[r2SCAN+U] orthorhombic MnAlCrO₄ (space group Imma), 300 K: lattice thermal conductivity κL in the a direction = 26 W/(m·K), b-axis lattice thermal conductivity = 29 W/(m·K), phonon thermal conductivity parallel to c = 25 W/(m·K)
[GGA-PBEsol] rhombohedral Cd₂HfTiO₆ (space group R3) (remark: doubtful): directionally averaged hole effective mass (harmonic mean) = 1.337 m_0
[r2SCAN+rVV10 with HSE06 band edges] tetragonal In₂AlSb₃ (space group I4̄m2), indium-site magnesium, Δμ at the growth limit of lowest defect ΔHf: defect formation energy E^f for a mid-gap Fermi level = 0.23 eV
[r2SCAN+rVV10] C16H13FN2O2 (space group P-1): electron effective mass at 22° from the b axis = 6.6 m_0, electron mass 14° off the [11̄1] direction = 12 m_0, electron mass 17° off the [101̄] direction = 24 m_0
[r²SCAN] CaAu10Zn2 (space group Fmmm): Ca 3d PDOS at EF (states/eV/Ca atom) = 0.25, Au 5d PDOS at EF (states/eV/Au atom) = 0.072, Zn 3d PDOS at EF (states/eV/Zn atom) = 0.008
[r2SCAN with HSE06 band edges] monoclinic GaAlO₃ (space group C2/m), oxygen-site nitrogen, on the 4i (0.5, 0, 0.24) site: no. of unpaired e⁻ (charge +1) = 0.00, no. of unpaired e⁻ (charge 0) = 1, no. of unpaired e⁻ (charge -1) = 0.00
[r²SCAN] tetragonal Ba₂LaF₈ (space group I4/mmm): (ρλ)_max (worst transport axis) = 397 ×10⁻¹⁶ Ω m², spin polarization of the current = -100 %
[r²SCAN] monoclinic Li₄AgCl₆ (space group Cc): avg. Bader charge (Li) = 0.91 e, avg. Bader charge (Ag) = 0.85 e, avg. Bader charge (Cl) = -0.75 e
[r2SCAN+rVV10] triclinic C₇H₁₂ClNO₆ (space group P1̄): splitting of the top two valence bands = 0.07 eV
[r²SCAN] SrCu2SiS4 (space group I222): E above hull = 39 meV atom⁻¹, cohesion energy = 4.28 eV per atom, density = 3.80 g/cm^3 [measured: SrCu2SiS4 (phase not stated): density = 3.825 g/cm³ (X-ray density, trigonal)]
[r²SCAN] Sm2Ru3Ge5 (space group Ibam): unscreened Drude plasma frequency ħω_p = 1.54 eV, minimum Drude plasma frequency over polarization directions = 0.92 eV, lowest volume plasmon energy Ep = 17.74 eV, solar absorptance of an opaque sample = 52 %, VLT (10 nm film) = 26 %, spectral extent of optical hyperbolicity = 0.00 eV
[r2SCAN+rVV10 with HSE06 band edges] pyrophyllite dehydroxylate (Al₂Si₄O₁₁), hydrogen interstitial defect, Δμ at the growth limit of lowest defect ΔHf: energy of formation for net charge +1 with the electron chemical potential at the VBM = -1.91 eV, energy of formation for net charge -1 with the electron chemical potential at the VBM = 5.71 eV
[r²SCAN] Mo₃Nb/amorphous ZrO₂ gate stack (remark: a learned potential made the glass; this method failed a lab check: effective work function on HfO₂): WF_eff = 3.960 eV
[r2SCAN+rVV10] Ba2MgBr6 (space group P21/c): electron DOS mass mde = 0.35 m_0, effective density of states in the conduction band at 300 K = 5.2e+18 cm^-3, energy difference between the first and second conduction bands = 0.26 eV, effective mass of holes = 2.0 m_0, valence-band density-of-states effective mass = 2.3 m_0, VB effective density of states at 300 K = 9e+19 cm^-3
[r²SCAN] monoclinic AgMg₂InS₄ (space group Cm): formation enthalpy = -1.1 eV per atom
[HSE06 + spin-orbit coupling] orthorhombic Ag₅VO₄F₂ (space group Amm2), holes: thermopower S with 1e+18 carriers/cm³ at 600 K = 737 μV/K, thermopower S with 1e+19 carriers/cm³ at 600 K = 539 μV/K, thermopower S with 1e+20 carriers/cm³ at 600 K = 340 μV/K, thermopower S with 1e+21 carriers/cm³ at 600 K = 146 μV/K